DFT results

r2SCAN+rVV10 shifted to the HSE06 gap run on C13H15NO4Zn (space group P-1) finished: long-wavelength index of refraction = 1.79, ε∞ = 3.22, RI at 589 nm = 1.87, Δn (long-wavelength limit) = 0.356, birefringence at 589 nm = 0.428, νd = 12
r2SCAN meta-GGA run on BaSi(PO4)2 (space group C2/m), at 600 K finished: lattice thermal conductivity along the a axis = 2.8 W/mK, lattice thermal conductivity along the b axis = 4.3 W/mK, κph ∥ c = 1.6 W/mK
DFT (PBEsol) run on ZrNb2C2 (space group Immm) finished: ΔHf = -0.7 eV per atom
r2SCAN+U+rVV10 run on RbLiCo2Br8 (space group P-1) finished: formation energy relative to the convex hull = 137 meV atom⁻¹, density = 4.04 g/cm^3
r2SCAN+rVV10 run on NaAl2GeAs (space group P3m1) finished: density = 3.47 g/cm^3, ΔE vs. competing phases = 10 meV atom⁻¹, atomisation energy per atom = 3.53 eV per atom
r2SCAN meta-GGA run on TiMnNi2Ir2Al2 (space group P-4m2) finished: bare Drude plasma energy = 4.21 eV, smallest eigenvalue of the unscreened plasma frequency tensor = 3.49 eV, lowest plasmon energy = 19.23 eV, percentage of solar radiation absorbed by an opaque slab = 46 %, VLT (10 nm film) = 19 %, hyperbolic bandwidth = 0.00 eV
HSE06 hybrid DFT run on SnTe (space group Pnma), +3.6% shear strain between [010] and [001] finished: calculated electronic band gap = 0.5 eV; vs lab value: unstrained SnTe (NaCl type, Fm-3m): band gap = 0.3 eV
r2SCAN meta-GGA run on MgMnRhPt (space group F-43m) finished: magnetisation μ0M = 0.91 T, spin polarisation at the Fermi level = -4 %
r2SCAN meta-GGA run on a-Co81Nb19 (remark: a learned potential made the glass) finished: density = 8.893 g/cm^3, mean coordination number (MCN) = 12.6, average bond length = 2.594 Å, formation energy E_f = 0.0846 eV per atom
r2SCAN meta-GGA run on Ca3CrN3 (space group P63/m) finished: ΔHf = -1.1 eV per atom
r2SCAN+U+rVV10 run on Rb3AgMn2Cl9 (space group P-3m1) finished: μ_Ag = -0.19 μB, μ_Mn = 4.29 μB
r2SCAN meta-GGA run on CoZr6Cl15 (space group Im-3m), at 600 K finished: ρc_v = 1.65 MJ/(m³ K), force from third-order IFCs as % of that from second-order IFCs at classical thermal displacements = 26
r2SCAN meta-GGA run on Cs2LiAuF6 (space group I4/mmm) finished: V/N = 17 Å³/atom
r2SCAN meta-GGA run on BiSb3Nb4O16 (space group P1) finished: lowest optical-branch frequency at the BZ center (negative for an imaginary mode) = 58.74 cm⁻¹, relative permittivity εr (electronic contribution, averaged over directions) = 5.353, static refractive index n(0) averaged over directions = 2.314
TASK run on GaNbO4 (space group C2/m) finished: calculated electronic band gap = 4.5 eV
r2SCAN meta-GGA run on La2TaIr4Ge3 (space group P-4m2) finished: mean interband ε″ (800–2500 nm) = 28
r2SCAN+DMFT at 600 K with a fixed double counting run on Co6Pd3Se8 (space group R-3m), double counting: fixed, bands: r2scan, kelvin: 600 finished: spectral weight on magnetic ions normalised to the total at the poorer edge of the DMFT energy gap, assigned 0 if there is no gap or a broad band sets it = 0.00 %
r2SCAN meta-GGA run on V3Ag2SbS6 (space group P31m) finished: lattice parameter a = 5.480 Å, cell parameter along the c axis = 8.120 Å
r2SCAN meta-GGA run on Ca3Ir4Si4 (space group I-43m) finished: absorption cross section per unit volume of a small sphere in water from 400 to 700 nm = 20 μm²/μm³, absorption cross section per unit volume of a small sphere in water from 700 to 1350 nm = 7.7 μm²/μm³
r2SCAN+rVV10 run on C8H16N2O4 (space group P21/c) finished: formation energy relative to the convex hull = 281 meV atom⁻¹, atomisation energy per atom = 4.27 eV per atom, density = 1.44 g/cm^3
r2SCAN with HSE06 band edges run on Ba2TiOF6 (space group Cc), sulfur-on-fluorine substitution (S_F), site 4a at 0.06 0.41 0.18, in the growth that favours it most (remark: further charges may be stable) finished: defect formation energy at the valence band maximum (q = +3) = -6.02 eV, defect formation energy at the valence band maximum (q = +2) = -4.00 eV, defect formation energy at the valence band maximum (q = +1) = -1.62 eV, defect formation energy at the valence band maximum (q = 0) = 2.23 eV, defect formation energy at the valence band maximum (q = -1) = 5.49 eV
r2SCAN meta-GGA run on MgGa2Bi (space group P4/mmm) finished: 4s orbital population per Ga atom (occupied states) = 1.5, band center ε_4s − EF of occupied Ga states = -5.23 eV, 4p orbital population per Ga atom (occupied states) = 1.9, band center ε_4p − EF of occupied Ga states = -3.72 eV, 6s orbital population per Bi atom (occupied states) = 1.8, band center ε_6s − EF of occupied Bi states = -10.99 eV
r2SCAN meta-GGA run on FeGe (space group Pnma) finished: Re εr at 633 nm wavelength = 0.33, imaginary permittivity ε″ at 633 nm = 20
r2SCAN meta-GGA run on CaPt2Al3 (space group C2/m) finished: N_3d(EF) of Ca in states/(eV·Ca atom) = 0.27, N_5d(EF) of Pt in states/(eV·Pt atom) = 0.19, N_3p(EF) of Al in states/(eV·Al atom) = 0.33
r2SCAN+U run on Rb2NiF6 (space group Fm-3m) finished: calculated direct gap Eg^dir = 3.02 eV
r2SCAN with HSE06 band edges run on BiBO3 (space group P21/c), vacant boron site (Va_B) finished: zero-phonon line for electron capture in charge state -1 = 2.85 eV, Franck–Condon relaxation energy on electron trapping by the -1 charge state = 2.65 eV, average phonon energy for electron capture in charge state -1 = 31 meV, lower limit of the Huang-Rhys parameter for electron capture at q = -1 = 86.2, classical nonradiative multiphonon (NMP) barrier for electron capture in charge state -1 = 0.00 eV
r2SCAN+rVV10 run on SnO (space group P21/c) finished: bulk elastic modulus = 23 GPa; vs lab value: SnO (P4/nmm): bulk modulus = 35 GPa
r2SCAN meta-GGA run on Ba3ScInN4 (space group C2/c) finished: max. atomic moment = 0.21 μB, magnetisation μ0M = 0.00 T, unsigned degree of spin polarisation at EF = 0.00 %
DD-r2SCANH run on Mg5CdO6 (space group P-3m1) finished: calculated lowest direct band-gap energy E_dir = 5.634 eV
rev-vdW-DF2 run on SnSi5 (space group Cmc21) finished: density of states N(E) averaged over approximately EF ± 0.4 eV = 0.073 states/eV per atom
r2SCAN meta-GGA run on BaHfF6 (space group Cmme) finished: V/N = 15 Å³/atom
r2SCAN meta-GGA run on CoCu3 (space group Cmcm), spins 90° spiral finished: density of states N(E) averaged over approximately EF ± 0.4 eV = 0.569 states/eV per atom, largest on-site spin moment = 1.800 μB